DFT results

At the PBEsol level, Hf3SnO8 in P-43m shows a total spin moment of 0.00 μB per formula unit. According to r2SCAN, tetragonal Ti5ON4 in I4/m has a net moment of 0.00 μB/formula unit. According to r2SCAN+rVV10, CsAcMnTe3 in P21/m has a magnetic moment per formula unit of 0.00 μB. At the PBE level, orthorhombic CoFe3P2 in Pmc21 shows a net moment per formula unit of 3.88 μB. According to OFR2, cubic GaNbMn2 in Fm-3m has a net moment per formula unit of 2.0 μB. At the HSE06 level, orthorhombic WMg3N4 in Pmn21 shows a total spin moment of 0.00 μB/formula unit. At the LDA level, orthorhombic SnIrNiMn in Pmmm (remark: another spin order may be lower) shows a magnetic moment of 3.87 μB/formula unit. At the r2SCAN level, rhombohedral Ir3InS6 in R3 shows a net moment per formula unit of 0.00 μB. At the r2SCAN level, tetragonal Al2Co3Mn in P4/mmm shows a total magnetic moment per formula unit of 0.00 μB. At the r2SCAN level, C1b SnAuMn shows a total magnetic moment per formula unit of 4.21 μB. At the r2SCAN level, Cu2AgIn3 in Fmm2 shows a total spin moment per formula unit of 0.00 μB. At the r2SCAN level, monoclinic Cr2Cs2O7 in Cm shows a total spin moment per formula unit of 0.00 μB. At the PBEsol level, KSbF6 in P312 shows a total magnetic moment per formula unit of 0.00 μB. According to r2SCAN, rhombohedral Mo2VHf2ScC6 in R-3m (remark: the magnetic order is undecided) has a net moment of 0.74 μB/formula unit. According to HSE06, beta-disodium disulfide has a total magnetic moment of 0.00 μB/formula unit. According to r2SCAN+U, orthorhombic Cu2Lu2O5 in Pna21 has a magnetic moment per formula unit of 0.00 μB.